Q: What does r²SCAN with HSE06 band edges give for O vacancy in Ba3Bi2(PO4)4 in C2/c (site 8f at 0.07 0.32 0.4, in the growth that favours it most) (remark: further charges may be stable)?
A: The formation energy at the VBM for charge state +2 is -4.07 eV, the formation energy at the VBM for charge state +1 is -0.38 eV and the formation energy at the VBM for charge state 0 is 2.10 eV.

Task: estimate the r²SCAN with HSE06 band edges result for Zn_i in cubic spinel ZnIn2O4 (growth conditions giving the lowest defect formation energy) (remark: further charges may be stable).
Answer: formation energy at the VBM for charge state +2 -4.11 eV, formation energy at the VBM for charge state +1 -1.27 eV and formation energy at the VBM for charge state 0 1.65 eV

Task: estimate the r²SCAN with HSE06 band edges result for interstitial Ca in BaCa(CO3)2 in P321 (in the growth that favours it most) (remark: further charges may be stable).
Answer: formation energy at the VBM for charge state +2 -3.68 eV, formation energy at the VBM for charge state +1 0.62 eV and formation energy at the VBM for charge state 0 3.75 eV

Task: estimate the r²SCAN+rVV10 with HSE06 band edges result for I_Te in InTe in No. 166 (growth conditions giving the lowest defect formation energy) (remark: further charges may be stable).
Answer: formation energy at the VBM for charge state +1 0.39 eV, formation energy at the VBM for charge state 0 1.31 eV and formation energy at the VBM for charge state -1 2.04 eV

Task: estimate the r²SCAN with HSE06 band edges result for H_i in SrGa2As2O7 in No. 155 (growth conditions giving the lowest defect formation energy) (remark: The perfect crystal gains by a distortion that a defect or a carrier set off in another calculation, so it is probably unstable at 0 K, and these numbers are for the undistorted form).
Answer: formation energy at the VBM for charge state +1 -1.52 eV and formation energy at the VBM for charge state -1 5.06 eV

Q: What does r²SCAN with HSE06 band edges give for Cl_O in BaGa4O7 in No. 31 (4b (0.13 0.72 0.86), allowed μ_i giving the lowest defect E_form) (remark: further charges may be stable)?
A: The formation energy at the VBM for charge state +1 is -2.22 eV and the formation energy at the VBM for charge state -1 is 6.84 eV.

Task: estimate the r²SCAN+rVV10 with HSE06 band edges result for Rb_Na in RbNaS in No. 129 (growth conditions giving the lowest defect formation energy).
Answer: formation energy at the VBM for charge state 0 0.84 eV

Q: What does r²SCAN+rVV10 with HSE06 band edges give for N on Te's site in Mg2Cd2TeSe3 in C2 (in the growth that favours it most) (remark: further charges may be stable)?
A: The formation energy at the VBM for charge state +1 is 3.41 eV, the formation energy at the VBM for charge state 0 is 3.13 eV and the formation energy at the VBM for charge state -1 is 3.50 eV.

Q: What does r²SCAN+rVV10 with HSE06 band edges give for Li_i in MgTe in No. 216 (growth conditions giving the lowest defect formation energy)?
A: The formation energy at the VBM for charge state +1 is -1.73 eV, the formation energy at the VBM for charge state 0 is 1.55 eV and the formation energy at the VBM for charge state -1 is 5.16 eV.

Q: What does r²SCAN with HSE06 band edges give for Al_Si in BeSiAsP in No. 24 (growth conditions giving the lowest defect formation energy)?
A: The formation energy at the VBM for charge state 0 is 0.99 eV and the formation energy at the VBM for charge state -1 is 1.05 eV.

Q: What does r²SCAN with HSE06 band edges give for Si_i in K3ErSi3O8(OH)2 in No. 62 (growth conditions giving the lowest defect formation energy) (remark: further charges may be stable)?
A: The formation energy at the VBM for charge state +2 is 0.93 eV, the formation energy at the VBM for charge state +1 is 4.53 eV and the formation energy at the VBM for charge state 0 is 9.59 eV.

Q: What does r²SCAN with HSE06 band edges give for Sr vacancy in Sr2YSbO6 in P21/c (in the growth that favours it most)?
A: The formation energy at the VBM for charge state +4 is 2.87 eV, the formation energy at the VBM for charge state +2 is 3.15 eV, the formation energy at the VBM for charge state +1 is 3.14 eV, the formation energy at the VBM for charge state -1 is 5.00 eV and the formation energy at the VBM for charge state -2 is 6.48 eV.